Calculated properties

With r2SCAN with hybrid band edges, we obtain for a-Y₀.₉Nb₀.₁O₁.₆/GaN (remark: a learned potential made the glass) a valence band offset (barrier for holes) of 1.291 eV.

With DFT-r2SCAN, we obtain for ThPd in Pnma a ΔEf of -0.77 eV/atom.

Calculations on potassium scandium double tungstate in C2/c with DFT-r2SCAN yield an E_coh (SOC) of 6.27 eV/atom.

With DFT-r2SCAN, we obtain for V₃Cr₂Pd in P4/mmm a R(450 nm) of 57 %, a R(550 nm) of 55 %, a R(633 nm) of 54 % and a R(650 nm) of 55 %.

With r2SCAN+rVV10, we obtain for CoNSe in C2/m an intraband plasma frequency of 1.10 eV, an rms band velocity at the Fermi level of 1.38 ×10⁵ m/s, a product of electrical resistivity ρ and carrier mean free path λ of 62.1 ×10⁻¹⁶ Ω m², a minimum plasma energy ħω_p of 0.10 eV, a highest plasma frequency ωp in any direction of 1.70 eV and a ρλ along the most favorable axis of 28.3 ×10⁻¹⁶ Ω m².

Calculations on Zn2SnS4 in I-4 with N12 (remark: doubtful: it includes the strain energy of another functional's geometry) yield a ΔEf of -0.55 eV/atom.

Calculations on NbPt₁₂In₃ in P4/mmm with DFT-r2SCAN yield a mean net atomic charge of Nb from Bader analysis of 1.76 e, a mean net atomic charge of Pt from Bader analysis of -0.43 e and a mean net atomic charge of In from Bader analysis of 1.12 e.

With DFT-r2SCAN, we obtain for a (1 2 0)-oriented ZnBe₃Te₄ surface in Pmn2₁ a surface energy per unit area of 0.36 J m-2.

With DFT-r2SCAN, we obtain for Sr₃MgIr₂O₉ in P3̄m1 a N(EF) of 0.16 per eV per atom.

With BLYP, we obtain for the neutral Liᵢ defect in MgSn₂HgTe₄ in P2/m (32-atom supercell) a DOS within ~0.4 eV of EF of 0.250 states/eV per atom.

Calculations on C₂₆H₃₄Br₄Ru₂ in P1̄ with r2SCAN+rVV10 shifted to the HSE06 gap yield a refractive index extrapolated to infinite wavelength of 1.84, a high-frequency dielectric constant ε∞ of 3.39, a real part of the complex refractive index at 589 nm of 1.89, a double refraction at long wavelengths of 0.137, a birefringence at 589 nm of 0.159 and a reciprocal dispersive power of 22.

Calculations on magnesium cobalt sulfide in Fd3̄m with DFT-r2SCAN yield a B/G ratio of 2.28, a longitudinal speed of sound of 6.61 km s⁻¹, a transverse wave speed cT of 3.48 km s⁻¹, an average sound velocity of 3.89 km s⁻¹, a ΘD of 454 K and a lower limit of lattice thermal conductivity of 1.2 W/m-K.

Calculations on Mg₂AgAuIn₂Te₆ in P1 with DFT-r2SCAN yield a ΔEf of -0.56 eV/atom.

Calculations on MgIn₂N₂ in R3̄m with DFT-r2SCAN yield a cell volume per atom of 14.6 Å³/atom.

With r2SCAN+rVV10, we obtain for Cu4ZrTe4 in I-42m (at 300 K) a phonon thermal conductivity (κph) of 3.5 W/m-K, a κ_lat without phonon-isotope scattering of 3.5 W/m-K, a lattice thermal conductivity including grain-boundary scattering (100 nm grains) of 2.0 W/m-K, a lattice thermal diffusivity (D_lat) of 2.1 mm²/s, an isochoric heat capacity per unit volume of 1.63 MJ/(m³ K) and a heat-capacity-weighted anharmonic phonon linewidth as a percentage of frequency of 2.3.

Calculations on Sr₂CdO₃ in Immm with DFT-HSE06 yield a computed max. energy gap near EF of 3.238 eV and a computed HOMO-LUMO energy gap ΔEHL of 3.238 eV.

Calculations on Hf₂Pt₂Co₂ZnGa in P4̄m2 (+0.75% [110] uniaxial strain) with MACE-MPA-0 (machine-learned potential) yield a ΔE vs. the undeformed cell of -0.575 meV per atom and a stress along the uniaxial loading direction (positive for tension) of -1.733 GPa.

With DFT-r2SCAN, we obtain for sodium bis(oxalate)borate in Cmcm a one-dimensional rms displacement of Na atoms at 0 K of 0.079 Å, a one-dimensional rms displacement of B atoms at 0 K of 0.059 Å, a one-dimensional rms displacement of C atoms at 0 K of 0.058 Å and a one-dimensional rms displacement of O atoms at 0 K of 0.067 Å.

Calculations on CaAu3Al7 in R-3c with DFT-r2SCAN yield an absorption cross section per unit volume of a small sphere in water from 400 to 700 nm of 11 μm²/μm³ and an absorption cross section per unit volume of a small sphere in water from 700 to 1350 nm of 4.9 μm²/μm³.

Calculations on MgGaVO₄ in P4₁22 with r2SCAN+U yield a 298 K rms displacement ⟨u_c²⟩^(1/2) of magnesium atoms of 0.069 Å, a root-mean-square displacement of magnesium perpendicular to the c axis at 298 K of 0.065 Å, a 298 K rms displacement ⟨u_c²⟩^(1/2) of gallium atoms of 0.059 Å, a root-mean-square displacement of gallium perpendicular to the c axis at 298 K of 0.058 Å, a 298 K rms displacement ⟨u_c²⟩^(1/2) of vanadium atoms of 0.056 Å and a root-mean-square displacement of vanadium perpendicular to the c axis at 298 K of 0.057 Å.

Calculations on Sr3La2CoFe4O15 in R-3m with r2SCAN+U yield a magnetization M of 0.76 Bohr magnetons per atom.

With DFT-r2SCAN, we obtain for Sr₂Ag₃Zn₄Al in P4̄m2 a K0 of 58 GPa.

With r2SCAN+rVV10, we obtain for the bcc W (100)/post-perovskite CaPtO₃ (011) interface a closest atomic contact across the interface of 1.88 Å and a potential step due to the interface dipole of -1.14 eV.

Calculations on Sc₃Zr₂Si₃ in P6₃/mcm with DFT-r2SCAN yield an interband imaginary permittivity ε″ at 3 eV of 12 and an interband imaginary permittivity ε″ at 5 eV of 11.